GdCr3Ge2 in #191 by r²SCAN -> density ρ 7.12 g/cc, energy above the convex hull of competing phases 180 meV per atom, cohesive energy per atom 3.95 eV per atom, density of states at the Fermi level 0.44 per eV per atom
CaRu2P2 in #139 by r²SCAN -> electrical resistivity at 300 K 19.7 μΩ-cm
RbGaH4 in #216 by GGA-PBEsol -> density ρ 2.59 g/cc
K2NaInAs2 in #72 by DD-r2SCANH with spin-orbit coupling -> calculated band gap 1.80 eV
NbAs2 in #12 by a learned potential, quasi-harmonic to first order, on a structure that the potential relaxed and DFT didn't -> MLIP-predicted CLTE at T = 300 K, averaged over the three axes 6.7 ppm/°C, linear thermal expansivity α averaged over 300–1000 K with a machine-learned force field 7.1 ppm/°C, average Grüneisen parameter at 300 K from a machine-learning potential 1.28, thermal pressure coefficient at 300 K from a machine-learning potential 2.74 MPa/K
Na4Si5N8 in #5 by a learned potential, on a structure that the potential relaxed and DFT didn't -> equilibrium volume V0 from ML force field relaxation only (no DFT relaxation) 10.83 A^3/atom, MLIP formation energy (MLIP-relaxed structure, no DFT relaxation) -1.006 eV per atom, MLIP energy above competing phases (MLIP-relaxed structure, no DFT relaxation) 39 meV per atom
Ti3NiGa2 in #187 by r²SCAN -> largest site-resolved magnetic moment 0.90 μ_B, saturation magnetisation μ_0M_s 0.42 T, spin polarization ratio at the Fermi energy (absolute value) 32 %, energy gain of the FM state over the most stable alternative spin configuration 40 meV per magnetic atom
orthorhombic ZnSnN2 in Pna21, temperature: 300 by Boltzmann equation in r2SCAN -> directionally averaged lattice contribution to the thermal conductivity at 300 K (DFT, r2SCAN) 45.4 W m-1 K-1, lattice contribution to the thermal conductivity along the least conducting axis at 300 K, calculated by solving the BTE with the r²SCAN functional 44.31 W m-1 K-1, r2SCAN Boltzmann-transport lattice thermal conductivity anisotropy (highest/lowest direction) at 300 K 1.05, ⟨Γ/ω⟩ (phonon BTE, r2SCAN, 300 K) 0.4 %, coherence fraction κC/(κP + κC) at 300 K from r2SCAN BTE calculations 0.0 %
NaCrSe2 in R-3m by r2SCAN+rVV10 -> electron density-of-states effective mass 1.25 mₑ, minimum directional electron effective mass 0.47 mₑ, electron effective mass in the heaviest direction 0.74 mₑ, splitting between the lowest and next conduction bands at the conduction band minimum 1.13 eV, density of states effective mass of holes mdh 2.44 mₑ, minimum eigenvalue of the hole effective-mass tensor 1.57 mₑ
TaCo2PH in #63 by r²SCAN -> density ρ 10.87 g/cc, cohesive energy per atom 4.98 eV per atom, density of states at the Fermi level 0.539 per eV per atom
Zn(ClO4)2 in #14 by r2SCAN+rVV10 -> static relative permittivity 6.2
Sr(NH3)2Cl2 in #12 by HSE -> calculated Eg (direct) 6.39 eV
FeNbO4 in I41md by r2SCAN+U -> density ρ 5.28 g/cc, energy above the convex hull of competing phases 31 meV per atom
LiCo3B2 in #191 by GGA-PBE -> largest site-resolved magnetic moment 0.10 μ_B, saturation magnetisation μ_0M_s 0.06 T, spin polarization ratio at the Fermi energy (absolute value) 36 %, energy gain of the FM state over the most stable alternative spin configuration 1 meV per magnetic atom
Y6NiIn2 in #71 by r²SCAN -> density ρ 5.43 g/cc, energy above the convex hull of competing phases 38 meV per atom, cohesive energy per atom 4.20 eV per atom, density of states at the Fermi level 0.70 per eV per atom
HfZr2Rh3Bi3 in #44 by r2SCAN+D4 -> density ρ 11.05 g/cc, energy above the convex hull of competing phases -1 meV per atom